- Ce6US12 (R-3, rhombohedral): r²SCAN+rVV10 formation energy per atom -2.21 eV/atom
- trigonal Th$_{2}$N$_{2}$S (P$\bar{3}$m1, No. 164): r²SCANh ε$_{∞}$ 6.71, lowest optical phonon frequency ω$_{opt}$(Γ) 100 cm^-1, maximum zone-center phonon frequency with LO-TO splitting 621 cm^-1
- TcCuAl2 (P4/mmm), (211) surface: r2SCAN meta-GGA specific surface energy 2.13 J/m²
- rhombohedral Al$_{7}$PAs$_{2}$Sb$_{4}$ (R3m, No. 160): r2SCAN meta-GGA average volume per atom 26.2 Å^3/atom
- C9H14Br2N4 (P21/m): r²SCAN+rVV10 rigidity modulus 6.2 GPa, Young's modulus of elasticity 16.0 GPa, Poisson's ratio (μ) 0.30, mass density 1.89 g/cm3, bulk modulus 12.8 GPa, elastic anisotropy (universal index) 1.2
- C8H12N2O3 (P21): r²SCAN+rVV10 m$_{n}$* at 4° to the bc-plane normal 3.1 mₑ, conduction-band effective mass at 4° from the c axis 6.2 mₑ, effective mass of electrons along the crystallographic b axis 8.9 mₑ
- monoclinic NiMnO$_{2}$F$_{2}$ (P2/c, No. 13): r²SCAN+U electric field gradient V$_{zz}$ at F -9.85 ×10²¹ V/m², fluorine electric field gradient (EFG) asymmetry parameter 0.89
- Ti3Au on CdS(10-10): r2SCAN meta-GGA energy per unit interface area -0.45 J/m²
- cubic Na$_{4}$Li$_{7}$MgSn$_{4}$ (P$\bar{4}$3m, No. 215): r2SCAN meta-GGA average volume per atom 20.7 Å^3/atom
- Pd6CuSb (C2/m): r2SCAN meta-GGA L* (CIELAB colour) 83, colour parameter a* 1, CIELAB b* 4, CIELAB chroma C* 4
- orthorhombic TiPtSi (Pnma, No. 62), (100) face, outermost layer Ti, subsurface Pt: r2SCAN meta-GGA isotropic surface stress f (tensile positive) -1.5 N/m
- orthorhombic CsCuAlF$_{6}$ (Pnma, No. 62): r2SCAN meta-GGA ΔE to next VB (same spin) 0.00 eV
- tetragonal TiTaNi$_{14}$ (P4/mmm, No. 123): r2SCAN meta-GGA magnetic moment at the Ti site -0.15 Bohr magnetons, magnetic moment at the Ta site -0.08 Bohr magnetons
- Sc2TaCo2 (Immm): r2SCAN meta-GGA bulk resistivity times mean free path along the axis where the product is largest 38.3 ×10⁻¹⁶ Ω m²
- MgCd2Hg2Te5 (Imm2), +4.5% biaxial strain in the (001) plane: r²SCAN0 calculated E$_{gap}$ 1.44 eV
- trigonal InAl$_{2}$F$_{9}$ (P321, No. 150), 300 K: r2SCAN meta-GGA median free path ℓ of the phonons that carry heat 14 nm, median heat-carrier speed 2.8 km s⁻¹, median relaxation time τ of the heat carriers 4.3 ps
- tetragonal Ce$_{4}$PaO$_{10}$ (I4/mmm, No. 139): HSE06 hybrid DFT calculated spin-resolved band gap (one channel) 3.55 eV
- tetragonal ZnBeTe$_{2}$ (P$\bar{4}$m2, No. 115), p-type conduction: r²SCAN+SOC maximum power factor divided by relaxation time at 300 K 5.3 ×10¹⁰ W/(m K² s), maximum power factor divided by relaxation time at 600 K 17 ×10¹⁰ W/(m K² s), maximum power factor divided by relaxation time at 900 K 33 ×10¹⁰ W/(m K² s)
- Ba2ZrTe4 (P21/m): r²SCAN+rVV10 mass density 5.22 g/cm3
- CoTaNbO6 (P42nm, tetragonal): r²SCAN+U mean Co spin moment together with the spin it induces in its surroundings 3 Bohr magnetons
- tetragonal Rh$_{4}$ZnGe$_{2}$ (P4/mmm, No. 123): r2SCAN meta-GGA L* (CIELAB colour) 75, colour parameter a* 0.00, CIELAB b* 2, CIELAB chroma C* 2
- orthorhombic BaTi$_{3}$Nb$_{4}$O$_{17}$ (Cmcm, No. 63): r2SCAN meta-GGA hole mass along the a-axis 2.3 mₑ, m$_{h}$* (∥ b) 2.4 mₑ
- chalcopyrite CuFeS$_{2}$: r2SCAN meta-GGA mean Bader atomic volume of copper 13.2 Å^3, mean Bader atomic volume of iron 11.9 Å^3, mean Bader atomic volume of sulfur 23.5 Å^3
- monoclinic BaAlNbO$_{5}$ (C2/c, No. 15), missing barium atom: r²SCAN with HSE06 band edges no. of unpaired electrons for defect charge +1 1, no. of unpaired electrons for defect charge 0 0.00, no. of unpaired electrons for defect charge -1 1, no. of unpaired electrons for defect charge -2 0.00
- CsMgScSe2S (P2/m): HSE06 hybrid DFT calculated E$_{gap}$ 1.96 eV
- Mo$_{3}$B$_{2}$(110) [P4/mbm]/CdSe(110) [F$\bar{4}$3m] junction, lattice match 2: r²SCAN+rVV10 smallest cross-interface atomic separation 2.56 Å, interfacial dipole shift -0.156 eV
- SrZrRuO6 (P-31c), 99Ru Mössbauer spectrum: r2SCAN meta-GGA chemical isomer shift of Ru relative to ruthenium metal 0.28 mm/s, Ru quadrupole coupling constant -0.25 mm/s, electric field gradient V$_{zz}$ at Ru -3.22 ×10²¹ V/m², ruthenium electric field gradient (EFG) asymmetry parameter 0.00
- rhombohedral ZnIn$_{4}$P$_{4}$S (R3m, No. 160): rev-vdW-DF2 (remark: doubtful: the gap is so narrow that the bands may be inverted) effective mass of electrons 0.04 mₑ
- orthorhombic SrIr$_{2}$Si$_{2}$ (Fddd, No. 70): r2SCAN meta-GGA electronic density of states N(E$_{F}$) with SO coupling 0.23 per eV per atom
- Ir$_{3}$Hf/a-ZrO$_{2}$ gate stack: r²SCAN with HSE06 band edges (remark: a learned potential made the glass; doubtful) φ$_{Bp}$ 3.472 eV
- monoclinic VMoRh$_{3}$ (C2/c, No. 15): r2SCAN meta-GGA imaginary part of the interband dielectric function at 0.5 eV 102, imaginary part of the interband dielectric function at 0.75 eV 51, imaginary part of the interband dielectric function at 1 eV 44, imaginary part of the interband dielectric function at 1.25 eV 46, imaginary part of the interband dielectric function at 1.5 eV 49, imaginary part of the interband dielectric function at 2 eV 49
- 3C-Ag: r2SCAN meta-GGA bulk modulus K 103 GPa; vs expt.: bulk modulus 103.6 GPa (fcc, 298 K)